Calculated properties

Compound & Space group & System & Functional & Result \\
\hline
Al1 Ir1 Th1 & P$\bar{6}$2m & neutral missing Th atom (v$_{\mathrm{Th}}$), Th-rich & r²SCAN & formation energy before geometry optimization 4.50 eV \\
Al5 Mn3 & I4/mmm & neutral missing Al atom (v$_{\mathrm{Al}}$), site 2b at 0 0 0.5, Al-rich & r²SCAN & formation energy before geometry optimization 1.36 eV; change in total magnetization 1.2 μB \\